Simulation summary

Formula & Space group & Method & Result \\
\hline
NaC$_3$ & P$\bar{3}$m1 & r2SCAN+rVV10 & unit cell volume 122.4 Å³; number of formula units Z 2 \\
Sr$_6$YAl(BO$_3$)$_6$ & R$\bar{3}$ & r²SCAN & unit cell volume (hexagonal axes, Z = 3) 1164 Å³ \\
NiZrS$_2$ & P3m1 & r²SCAN & unit cell volume (Z = 1) 67.96 Å³ \\
Pb$_2$Zn$_2$BiSbF$_2$ & P4mm & r2SCAN+rVV10+SOC & unit cell volume (Z = 1) 175.4 Å³ \\
CrMn$_2$Co & Fm$\bar{3}$m & PET-OMat-S (machine-learned potential) & unit cell volume (Z = 4) 191.9 Å³ \\
Mo$_7$W$_2$Ir$_3$Pt$_3$Al$_9$ & P1 & PET-OMAD-S (machine-learned potential) & unit cell volume 355.4 Å³; number of atoms in the cell 24 \\
Sc$_4$RhCu$_3$ & P4/mmm & r²SCAN & unit cell volume (Z = 1) 134.9 Å³ \\
Ag$_2$HgSnS$_4$ & I$\bar{4}$2m & r²SCAN & unit cell volume (16 atoms) 395.5 Å³ \\